Calculations on orthorhombic Ru3IrGa4 (Pmmm) with DFT-r2SCAN yield a wavelength (dip in reflectance) of 650 nm and a reflectance (dip in reflectance) of 29 %.

Calculations on Rh2Sb (Fm-3m) with DFT-r2SCAN yield a wavelength (dip in reflectance) of 460 nm and a reflectance (dip in reflectance) of 38 %.

Calculations on tetragonal YPdAu (I4mm) with DFT-r2SCAN yield a wavelength (dip in reflectance) of 560 nm and a reflectance (dip in reflectance) of 33 %.

Calculations on tetragonal Ca2AgGa3Al4 (P-4m2) with DFT-r2SCAN yield a wavelength (dip in reflectance) of 740 nm and a reflectance (dip in reflectance) of 50 %.

With r2SCAN+rVV10, we obtain for monoclinic ordered Hf0.5Zr0.5Bi2 (P2/m) a wavelength (dip in reflectance) of 460 nm and a reflectance (dip in reflectance) of 54 %.

Calculations on Y6SnS5 (C2/m) with DFT-r2SCAN yield a wavelength (dip in reflectance) of 660 nm and a reflectance (dip in reflectance) of 26 %.

With DFT-r2SCAN, we obtain for Rh2P (Fm-3m) a wavelength (dip in reflectance) of 530 nm and a reflectance (dip in reflectance) of 48 %.

Calculations on rhombohedral Zr4C2Bi (R-3m) with DFT-r2SCAN yield a wavelength (dip in reflectance) of 480 nm and a reflectance (dip in reflectance) of 36 %.